Task: estimate the DFT-LDA result for rhombohedral AlYN2 in R-3m, rhombohedral.
Answer: unit-cell volume (hexagonal axes) 132.1 Å³, number of atoms in the cell 12 and volume per atom 11.01 Å³

Q: What does r²SCANh give for CaCl2-type platinum dioxide?
A: The conventional cell volume is 63.48 Å³, the number of formula units Z is 2 and the volume per atom is 10.58 Å³.

Task: estimate the optB86b-vdW result for tetragonal CdAu6Li in P4/mmm, tetragonal.
Answer: volume of the unit cell (8 atoms) 137.6 Å³

Q: What does revPBE give for cesium-I?
A: The unit-cell volume is 258.8 Å³ and the number of atoms in the cell is 2.

Task: estimate the r²SCAN result for Ru15Zn2Al in C2/m.
Answer: conventional cell volume (72 atoms) 979.2 Å³

Q: What does GFN1-xTB (tight binding) give for orthorhombic Sn4GeSi3 in Amm2, orthorhombic?
A: The cell volume is 439.3 Å³ and the number of formula units Z is 2.

Q: What does rev-vdW-DF2 give for trigonal Sc2Ge2Se5 in P-3m1, trigonal?
A: The volume of the conventional unit cell (Z = 1) is 211.4 Å³ and the volume per atom is 23.49 Å³.

Task: estimate the GGA-PBEsol result for orthorhombic Ru2Ba2AsPF2 in Imma, orthorhombic.
Answer: volume of the conventional unit cell (32 atoms) 629.1 Å³

Task: estimate the HSE result for trigonal AlW2MoN4 in P3m1, trigonal.
Answer: volume of the conventional unit cell 90.22 Å³, number of atoms in the cell 8 and volume per atom 11.28 Å³

Q: What does HSE give for Ti4Hf2Ir4Co2AlGa3 in Fmm2 (remark: doubtful: it relaxed to a cell whose proportions differ from the given one's by over 8%)?
A: The cell volume V is 943.9 Å³ and the number of formula units Z is 4.

Task: estimate the PET-OMAD-S (machine-learned potential) result for hexagonal GaV4CdC2 in P-6m2, hexagonal.
Answer: unit-cell volume 97.28 Å³ and number of formula units Z 1

Task: estimate the GGA-PBE result for monoclinic Al6TaNb in C2/m, monoclinic.
Answer: cell volume 255.9 Å³ and number of formula units Z 2

Task: estimate the r²SCAN result for monoclinic SnAu4Sb in C2/m, monoclinic.
Answer: cell volume V 253.9 Å³ and number of atoms in the cell 12

Task: estimate the GGA-PBEsol result for tetragonal Zn2NaKP2 in P4mm, tetragonal.
Answer: unit cell volume 123.6 Å³ and number of formula units Z 1

Task: estimate the rVV10 result for Se in Cmme.
Answer: cell volume 240.0 Å³ and number of atoms in the cell 8

Q: What does PBE+D3(BJ) give for orthorhombic SnMgO2 in Amm2, orthorhombic?
A: The cell volume (8 atoms) is 108.7 Å³.

Task: estimate the HSE06+D3 result for rhombohedral GaSBr in R3m, rhombohedral.
Answer: unit-cell volume (hexagonal axes, 9 atoms) 218.1 Å³

Q: What does rev-vdW-DF2 give for MoO3 in Cmcm?
A: The unit cell volume (Z = 4) is 203.6 Å³ and the volume per atom is 12.73 Å³.

Task: estimate the HSE result for tetragonal ordered Mg0.5Cd0.5S0.5Te0.375Se0.125 in I4/mmm, tetragonal.
Answer: volume of the unit cell 727.4 Å³ and number of atoms in the cell 32

Task: estimate the r²SCAN result for HfCrSi2C4 in P3m1.
Answer: volume of the unit cell (8 atoms) 95.04 Å³

Q: What does GGA-PBE give for O3-RhNaO2 in R-3m, rhombohedral?
A: The unit cell volume (hexagonal axes) is 135.4 Å³ and the number of formula units Z is 3.

Q: What does PET-MAD-S 1.6 (machine-learned potential) give for orthorhombic TaZrC2 in Pmm2, orthorhombic?
A: The unit-cell volume is 49.92 Å³, the number of formula units Z is 1 and the volume per atom is 12.48 Å³.

Task: estimate the GGA-PBE result for Rh in Fm-3m.
Answer: unit cell volume (4 atoms) 56.30 Å³ and volume per atom 14.08 Å³

Q: What does r²SCAN give for Ni6AlSi in P4/mmm?
A: The unit-cell volume (8 atoms) is 85.44 Å³.